First-principles data

| compound | symmetry | method | result |
|---|---|---|---|
| ScTa5C5 | C2/m | r²SCAN | mean Bader charge (Sc) 1.70 e; mean Bader charge (Ta) 1.65 e; mean Bader charge (C) -1.99 e |
| Mn2 Ni1 O24 P6 V3 | R3 | r2SCAN+U shifted to the HSE06 gap | calculated onset above band gap 0.01 eV; onset of direct absorption at 10 per μm 2.74 eV; direct absorption at 589 nm 0.00 per μm; efficiency of an ideal solar cell 0.5 μm thick by direct absorption 10.4 % |